Calculated properties

orthorhombic scandium tungstate
functional: DFT (r2SCAN)
SOC-corrected cohesive energy: 6.60 eV per atom